Computed values

LiPd2Sb [Fm-3m] by r2SCAN => magnetic moment 0.00 μB/formula unit
Na₂TiCrTe₄ [P2/m, No. 10] by r2SCAN (remark: another spin order may be lower) => magnetic moment 4.0 μB/formula unit
UCoAl₄ [P-62m, No. 189] by r2SCAN => magnetic moment 0.00 μB/formula unit
Sr3Lu4O9 [R3] by r2SCAN => magnetic moment 0.00 μB/formula unit
Rb2SnI6 [Fm-3m] by r2SCAN => magnetic moment 0.00 μB/formula unit
FeGeAl [I4mm, No. 107] by LDA (remark: other calculations of this phase find no net moment) => magnetic moment 0.85 μB/formula unit
LaGd3Y4Bi4 [C2/m] by PBEsol (remark: another spin order may be lower) => magnetic moment 22.74 μB/formula unit
MgCdZn₂As₄ [P2₁, No. 4] by r2SCAN => magnetic moment 0.00 μB/formula unit
SrLaFe₂O₆ [Fm-3m, No. 225] by LDA (remark: another spin order may be lower) => magnetic moment 6.28 μB/formula unit
Fe₂Pt₂Ni₃ [Cmmm, No. 65] by r2SCAN (remark: another spin order may be lower) => magnetic moment 8.60 μB/formula unit
Ag₁₆BiTa₁₅O₄₈ [R-3, No. 148] by r2SCANh => magnetic moment 0.00 μB/formula unit
VMnGa [P6₃/mmc, No. 194] by r2SCAN => magnetic moment 1.65 μB/formula unit
Sr₃Fe₂PbO₉ [P-3m1, No. 164] by r2SCAN+rVV10 (remark: another spin order may be lower) => magnetic moment 8.00 μB/formula unit
Co₅ZnAl₄ [C2/m, No. 12] by r2SCAN => magnetic moment 0.00 μB/formula unit
Ga₄Sb₃As [P-43m, No. 215] by HSE06+D3 => magnetic moment 0.00 μB/formula unit
half-Heusler TiNiPb by r2SCAN => magnetic moment 0.00 μB/formula unit
Ba₂Ca₂Cu₃HgO₈ (Hg-1223) [P4/mmm, No. 123] by r2SCAN+U => magnetic moment 0.00 μB/formula unit
ZnRuF₇ [Cmmm, No. 65] by r2SCAN+rVV10 (remark: the magnetic order is undecided) => magnetic moment 1.55 μB/formula unit
TbTaO₄ (terbium tantalate) [I4₁/a, No. 88] by r2SCAN (remark: 4f moments left out) => magnetic moment 0.00 μB/formula unit
Bi₂FeGaO₆ [Pc, No. 7] by r2SCAN+U => magnetic moment 0.00 μB/formula unit
Y₂HfRu [Pnma, No. 62] by SCAN => magnetic moment 0.00 μB/formula unit
InCrCl₆ [C2, No. 5] by r2SCAN+rVV10 => magnetic moment 0.00 μB/formula unit
YTa₂O₅N [Pnma, No. 62] by r2SCAN => magnetic moment 0.00 μB/formula unit
Co₄Ni₄Ir [I4/mmm, No. 139] by r2SCAN => magnetic moment 11.22 μB/formula unit
Fe4Al3Si [P4/mmm] by r2SCAN => magnetic moment 0.00 μB/formula unit
HfFe2Pd9 [P-3m1] by rSCAN (remark: not the ground state) => magnetic moment 8.81 μB/formula unit
Sr₃₉LaCu₁₅CdO₆₄ [C2, No. 5] by r2SCAN => magnetic moment 0.00 μB/formula unit
Mn5Ga2Pb [I-4m2] by r2SCAN (remark: not the ground state) => magnetic moment 0.00 μB/formula unit
MnGa2S4 [I-4] by AM05 (remark: other calculations of this phase find no net moment) => magnetic moment 5.00 μB/formula unit
TcCoNi [Pnma] by PBEsol => magnetic moment 0.00 μB/formula unit
Ca₂MnO₃(PO₄) [Cm, No. 8] by r2SCAN+U => magnetic moment 0.00 μB/formula unit
CaCuCl₆ [R-3, No. 148] by PBEsol (remark: another spin order may be lower) => magnetic moment 1.02 μB/formula unit